Tl2Ba2CaCu2O8 (I4/mmm)
functional: r2SCAN+U
field gradient Vzz (Ca): -1.21 ×10²¹ V/m²
field gradient's asymmetry (Ca): 0.00
quadrupole coupling size (Ca): 1.19 MHz
highest NQR line (Ca): 0.255 MHz
field gradient Vzz (Cu): -3.35 ×10²¹ V/m²
field gradient's asymmetry (Cu): 0.00

Au1 Ba6 Rh1 Sr2 (Fm-3m)
functional: DFT-r2SCAN
field gradient Vzz (Ba): -6.68 ×10²¹ V/m²
field gradient's asymmetry (Ba): 0.00
quadrupole coupling size (Ba): 38.1 MHz
highest NQR line (Ba): 19.1 MHz
field gradient Vzz (Sr): 0.00 ×10²¹ V/m²
field gradient Vzz (Rh): 0.00 ×10²¹ V/m²

Co2 In2 Zr3 (Cmmm)
functional: DFT-r2SCAN
field gradient Vzz (Co): 2.56 ×10²¹ V/m²
field gradient's asymmetry (Co): 0.78
quadrupole coupling size (Co): 26.0 MHz
highest NQR line (Co): 5.22 MHz
field gradient Vzz (In): -10.0 ×10²¹ V/m²
field gradient's asymmetry (In): 0.07

P1 S1 Zr1 (P4/nmm)
functional: DFT-r2SCAN
field gradient Vzz (S): -2.05 ×10²¹ V/m²
field gradient's asymmetry (S): 0.00
quadrupole coupling size (S): 3.44 MHz
highest NQR line (S): 1.72 MHz

As1 Ni1 Rh1 (Pnma)
functional: DFT-r2SCAN
field gradient Vzz (As): -2.75 ×10²¹ V/m²
field gradient's asymmetry (As): 0.40
quadrupole coupling size (As): 20.6 MHz
highest NQR line (As): 10.6 MHz

La1 P1 Rh1 (I4_1md)
functional: DFT-r2SCAN
field gradient Vzz (P): -1.19 ×10²¹ V/m²
field gradient's asymmetry (P): 0.43

Ga2 Mg3 Ni2 (Pbcm)
functional: DFT-r2SCAN
field gradient Vzz (Ni): -2.94 ×10²¹ V/m²
field gradient's asymmetry (Ni): 0.60
quadrupole coupling size (Ni): 11.5 MHz
highest NQR line (Ni): 6.10 MHz

As1 Fr2 Li1 O4 (Cmc2_1)
functional: DFT-r2SCAN
field gradient Vzz (Li): 0.151 ×10²¹ V/m²
field gradient's asymmetry (Li): 0.63
quadrupole coupling size (Li): 0.146 MHz
highest NQR line (Li): 0.078 MHz
field gradient Vzz (As): 1.49 ×10²¹ V/m²
field gradient's asymmetry (As): 0.41

P1 Se3 U4 (P2/m)
functional: DFT-r2SCAN
field gradient Vzz (P): -0.30 ×10²¹ V/m²
field gradient's asymmetry (P): 0.50

ordered Ba0.5Sr0.5HfO3 (I-42m)
functional: DFT-r2SCAN
field gradient Vzz (Ba): -5.31 ×10²¹ V/m²
field gradient's asymmetry (Ba): 0.00
quadrupole coupling size (Ba): 30.3 MHz
highest NQR line (Ba): 15.2 MHz
field gradient Vzz (Sr): -4.10 ×10²¹ V/m²
field gradient's asymmetry (Sr): 0.00

ordered NiGa0.75Al0.25 (R3)
functional: DFT-r2SCAN
field gradient Vzz (Ga): -6.13 ×10²¹ V/m²
field gradient's asymmetry (Ga): 0.15
quadrupole coupling size (Ga): 25.3 MHz
highest NQR line (Ga): 12.7 MHz
field gradient Vzz (Al): -2.14 ×10²¹ V/m²
field gradient's asymmetry (Al): 0.00

Ba2 Sr1 Te2 (P4/mbm)
functional: r2SCAN+rVV10
field gradient Vzz (Ba): -4.41 ×10²¹ V/m²
field gradient's asymmetry (Ba): 0.32
quadrupole coupling size (Ba): 25.2 MHz
highest NQR line (Ba): 12.8 MHz
field gradient Vzz (Sr): -5.26 ×10²¹ V/m²
field gradient's asymmetry (Sr): 0.00

Pt3 Si1 (I4/mcm)
functional: DFT-r2SCAN
field gradient Vzz (Si): -3.46 ×10²¹ V/m²
field gradient's asymmetry (Si): 0.00

La2Pd4InGa (P-3m1)
functional: DFT-r2SCAN
field gradient Vzz (La): -7.98 ×10²¹ V/m²
field gradient's asymmetry (La): 0.00
quadrupole coupling size (La): 39.8 MHz
highest NQR line (La): 8.52 MHz
field gradient Vzz (In): 18.2 ×10²¹ V/m²
field gradient's asymmetry (In): 0.00

Al1 Ba1 Rb1 Te3 (Cmcm)
functional: r2SCAN+rVV10
field gradient Vzz (Rb): -1.08 ×10²¹ V/m²
field gradient's asymmetry (Rb): 0.52
quadrupole coupling size (Rb): 3.50 MHz
highest NQR line (Rb): 1.83 MHz
field gradient Vzz (Ba): -6.27 ×10²¹ V/m²
field gradient's asymmetry (Ba): 0.97

dichromium carbide (Cr2C) (Pnma)
functional: DFT-r2SCAN
field gradient Vzz (C): -0.27 ×10²¹ V/m²
field gradient's asymmetry (C): 0.89

Ag1 Cu3 In4 Te8 (P1)
functional: r2SCAN+rVV10
field gradient Vzz (Ag): 0.28 ×10²¹ V/m²
field gradient's asymmetry (Ag): 0.89

In4 Mg3 Pd2 (C2/m)
functional: DFT-r2SCAN
field gradient Vzz (Pd): 2.36 ×10²¹ V/m²
field gradient's asymmetry (Pd): 0.26
quadrupole coupling size (Pd): 37.7 MHz
highest NQR line (Pd): 11.2 MHz

CdIn2I2Cl2 (C2/m)
functional: r2SCAN+rVV10
field gradient Vzz (Cd): -1.97 ×10²¹ V/m²
field gradient's asymmetry (Cd): 0.28
field gradient Vzz (In): -4.74 ×10²¹ V/m²
field gradient's asymmetry (In): 0.51
quadrupole coupling size (In): 88.6 MHz
highest NQR line (In): 14.4 MHz

AgGaMo2O8 (P-3m1)
functional: DFT-r2SCAN
field gradient Vzz (Ag): -6.67 ×10²¹ V/m²
field gradient's asymmetry (Ag): 0.00
field gradient Vzz (Ga): -0.57 ×10²¹ V/m²
field gradient's asymmetry (Ga): 0.00
quadrupole coupling size (Ga): 2.35 MHz
highest NQR line (Ga): 1.18 MHz

C16H14CuI2N2O5 (P-1)
functional: r2SCAN+rVV10
field gradient Vzz (Cu): -13.1 ×10²¹ V/m²
field gradient's asymmetry (Cu): 0.97
quadrupole coupling size (Cu): 69.8 MHz
highest NQR line (Cu): 40.1 MHz

Ba1 Co1 Ga3 (Pm-3m)
functional: DFT-r2SCAN
field gradient Vzz (Co): -0.73 ×10²¹ V/m²
field gradient's asymmetry (Co): 0.00
quadrupole coupling size (Co): 7.42 MHz
highest NQR line (Co): 1.59 MHz
field gradient Vzz (Ga): -15.9 ×10²¹ V/m²
field gradient's asymmetry (Ga): 0.00

Cu1 Mg3 Y3 Zn2 (P-62m)
functional: DFT-r2SCAN
field gradient Vzz (Cu): 0.46 ×10²¹ V/m²
field gradient's asymmetry (Cu): 0.00
quadrupole coupling size (Cu): 2.44 MHz
highest NQR line (Cu): 1.22 MHz
field gradient Vzz (Zn): 0.82 ×10²¹ V/m²
field gradient's asymmetry (Zn): 0.00

TlCuI2Br6 (P-1)
functional: r2SCAN+rVV10
field gradient Vzz (I): 144 ×10²¹ V/m²
field gradient's asymmetry (I): 0.34
quadrupole coupling size (I): 2389 MHz
highest NQR line (I): 702 MHz

Cu1 Sb1 Zr2 (P2_1/m)
functional: DFT-r2SCAN
field gradient Vzz (Cu): -2.61 ×10²¹ V/m²
field gradient's asymmetry (Cu): 0.69
quadrupole coupling size (Cu): 13.9 MHz
highest NQR line (Cu): 7.46 MHz
field gradient Vzz (Sb): -2.80 ×10²¹ V/m²
field gradient's asymmetry (Sb): 0.31

N3 Sb1 Sc4 (P6_3/mmc)
functional: DFT-r2SCAN
field gradient Vzz (Sb): -26.9 ×10²¹ V/m²
field gradient's asymmetry (Sb): 0.00
quadrupole coupling size (Sb): 354 MHz
highest NQR line (Sb): 106 MHz

Ca1 Ni2 Sc2 (P4/mbm)
functional: DFT-r2SCAN
field gradient Vzz (Ca): 5.07 ×10²¹ V/m²
field gradient's asymmetry (Ca): 0.00
quadrupole coupling size (Ca): 5.00 MHz
highest NQR line (Ca): 1.07 MHz
field gradient Vzz (Sc): 3.08 ×10²¹ V/m²
field gradient's asymmetry (Sc): 0.03

O8 Rb2 Se2 Sr1 (R-3m)
functional: DFT-r2SCAN
field gradient Vzz (Rb): -3.17 ×10²¹ V/m²
field gradient's asymmetry (Rb): 0.00
quadrupole coupling size (Rb): 10.2 MHz
highest NQR line (Rb): 5.12 MHz
field gradient Vzz (Sr): -8.07 ×10²¹ V/m²
field gradient's asymmetry (Sr): 0.00

Ni2 Sn1 Y2 (Immm)
functional: DFT-r2SCAN
field gradient Vzz (Y): 4.12 ×10²¹ V/m²
field gradient's asymmetry (Y): 0.14
field gradient Vzz (Ni): 5.68 ×10²¹ V/m²
field gradient's asymmetry (Ni): 0.62
quadrupole coupling size (Ni): 22.2 MHz
highest NQR line (Ni): 11.8 MHz

Pd1 Se8 V4 (F-43m)
functional: DFT-r2SCAN
field gradient Vzz (Pd): 0.00 ×10²¹ V/m²
field gradient Vzz (V): 0.01 ×10²¹ V/m²

Cl1 Po2 Tl5 (I4/mcm)
functional: r2SCAN+rVV10
field gradient Vzz (Po): 10.8 ×10²¹ V/m²
field gradient's asymmetry (Po): 0.29
field gradient Vzz (Cl): 1.22 ×10²¹ V/m²
field gradient's asymmetry (Cl): 0.00
quadrupole coupling size (Cl): 2.40 MHz
highest NQR line (Cl): 1.20 MHz

Ga1 Sc4 Zn1 (P2_1/m)
functional: DFT-r2SCAN
field gradient Vzz (Zn): -2.71 ×10²¹ V/m²
field gradient's asymmetry (Zn): 0.72
quadrupole coupling size (Zn): 7.98 MHz
highest NQR line (Zn): 2.21 MHz
field gradient Vzz (Ga): -3.02 ×10²¹ V/m²
field gradient's asymmetry (Ga): 0.96